Calculated properties

| Crystal | Symmetry | Functional | Result |
|---|---|---|---|
| RuIr3 | R-3m, rhombohedral | DFT (PBEsol) | conventional cell volume (hexagonal axes) 166.4 Å³; number of formula units Z 3 |
| CaMgN2 | R-3m, rhombohedral | r2SCAN meta-GGA | conventional cell volume (hexagonal axes) 327.6 Å³; number of formula units Z 6 |
| InAt3 | C2/m, monoclinic | BEEF-vdW | conventional cell volume 796.4 Å³; number of atoms in the cell 16 |
| Au3BeAl5 | Imm2 | r2SCAN meta-GGA | conventional cell volume (Z = 2) 313.6 Å³ |
| CaMoF6 | R-3m, rhombohedral | SevenNet-0 (machine-learned potential) | conventional cell volume (hexagonal axes, 24 atoms) 322.9 Å³; volume per atom 13.45 Å³ |
| Ca2Ti2SnO8 | C2/m, monoclinic | r²SCAN+D3(BJ)-ATM | conventional cell volume 332.5 Å³; number of atoms in the cell 26 |
| KTl(SeH)2 | I4/m, tetragonal | r2SCAN meta-GGA | conventional cell volume (Z = 4) 559.9 Å³ |
| Rb2ScGaBr6 | R-3, rhombohedral | DFT (PBEsol) | conventional cell volume (hexagonal axes, 30 atoms) 999.7 Å³ |
| TaWMo2P4 | P3m1 | PET-OMat-S (machine-learned potential) | conventional cell volume 118.9 Å³; number of atoms in the cell 8 |
| BaSrTi2O6 | P4/mmm, tetragonal | SevenNet-l3i5 (machine-learned potential) | conventional cell volume 127.0 Å³; number of atoms in the cell 10 |
| BaCuAlAs2 | I-4m2, tetragonal | r2SCAN meta-GGA | conventional cell volume (10 atoms) 221.1 Å³; volume per atom 22.11 Å³ |
| Rb2SrCaBr6 | P2_1/c, monoclinic | r²SCAN+rVV10 | conventional cell volume 716.0 Å³; number of formula units Z 2; volume per atom 35.80 Å³ |